Calculated properties

At the r2SCAN+U level, Ac2 Cr1 Ni1 O6 in I4/mmm shows a ρ of 9.00 g cm⁻³ and an energy above the convex hull of competing phases of -15 meV atom⁻¹.
According to r2SCAN+rVV10, Cs2 Na2 Te4 Zr1 in C222 has a ΔE_f of -1.18 eV/atom.
According to GGA-PBEsol, Ge2 Ir1 W1 in Fm-3m has a N(E) within ~0.2 eV of E_F of 0.574 states/eV per atom, an average Fermi velocity of 4.935 10⁵ m/s, a Hill shear modulus of 68.99 GPa, a VRH-averaged elastic modulus E of 188.3 GPa, an elastic stiffness coefficient c11 of 384.8 GPa and an elastic stiffness coefficient c12 of 155.1 GPa.
According to a learned potential, on a structure that the potential relaxed and DFT didn't, Be7 H16 Li2 in P1 has a mean atomic volume of the structure optimised with a machine-learned potential and not with DFT of 8.06 Å3/atom, a MLIP formation energy (MLIP-relaxed structure, no DFT relaxation) of -0.158 eV/atom and a ΔE_MLIP vs. competing phases (MLIP-relaxed, not DFT-relaxed) of 23 meV atom⁻¹.
At the PW91 level, LiZn3 in P63/mmc (remark: doubtful) shows a N(E) within ~0.4 eV of E_F of 0.240 states/eV per atom.
At the GGA-PBEsol level, Mn4 S8 Zn1 in F-43m shows a cell volume per atom of 15.2 Å3/atom.
According to r2SCAN meta-GGA, Rb3NaRu2O8 in P-3m1 has a ρ of 4.03 g cm⁻³, an energy above the convex hull of competing phases of 1 meV atom⁻¹ and a cohesive energy E_c of 4.23 eV/atom.
According to HSE06 hybrid DFT, I1 K1 O1 in Cmcm has a calculated direct band gap of 2.87 eV.
According to r2SCAN meta-GGA, Ba2Ca3Si7 in P-62m has a ρ of 3.31 g cm⁻³, an energy above the convex hull of competing phases of 3 meV atom⁻¹, a cohesive energy E_c of 4.11 eV/atom and a total DOS at the Fermi energy of 0.24 per eV per atom.
At the r2SCAN+rVV10 level, PuSeI in Pmmn (remark: the magnetic order is undecided) shows a largest local moment of 4.82 μB, a magnetic polarization J of 0.52 T and a magnetic energy difference ΔE = E_other − E_FM (lowest-energy other order) of 0.0 meV per magnetic atom.
According to HSE06 hybrid DFT, RbCrO2 in I-42d has a calculated E_g of 1.28 eV.
According to EAM (force field), CoAgAl3 in P3m1 has a softest optical mode frequency at q = 0 (negative if unstable) of 85.02 cm-1.
At the r2SCAN+U level, Fe1 O5 Sc1 Zn2 in P63/mmc shows a magnetic moment of 0.00 μ_B/atom.
According to r2SCAN meta-GGA, Y5Ir3 in P63/mcm has a ΔE_f of -0.78 eV/atom.
According to r2SCAN meta-GGA, CaPd2Si2 in I4/mmm has a ρλ along the c-axis of 11.52 10⁻¹⁶ Ω m².
At the r2SCAN meta-GGA level, C4 Hf3 Zr1 in Pmmm shows a calculated E_g of 0.00 eV.
According to HSE06 hybrid DFT, La1 O1 P1 Zn1 in P4/nmm has a calculated direct band gap of 1.43 eV. Measurements on it find a band gap of 1.5 eV (approximate).
At the r2SCAN meta-GGA level, ScYN2 in P4/nmm shows a cell volume per atom of 13.2 Å3/atom.
At the GGA-PBEsol level, Ce1 Rh6 Si4 in P-6m2 shows a f-electron excitation energy to the unoccupied bands in the Hubbard-I approximation of 1.2 eV.
According to r2SCAN meta-GGA, Cu3 Mn4 O12 Zr1 in Im-3 has a ρ of 6.08 g cm⁻³, an energy above the convex hull of competing phases of 59 meV atom⁻¹, a cohesive energy E_c of 5.09 eV/atom and a total DOS at the Fermi energy of 0.21 per eV per atom.
According to r2SCAN+rVV10, cubic antiperovskite K3OBr has a cell volume per atom of 27.3 Å3/atom.
At the r2SCAN+rVV10 level, Mn2O3 in Pbcn shows a calculated direct band gap of 0.98 eV. As measured, Mn2O3 (ζ, perovskite, P-1) has a band gap of 0.45 eV (direct).
According to GGA-PBEsol, O4 Si1 Sn1 in I41/amd has an incompressibility of 207 GPa.
At the r2SCAN+rVV10 level, Br2 Cs2 I4 Pd1 in Imm2 shows an effective mass of electrons of 0.19 m_e.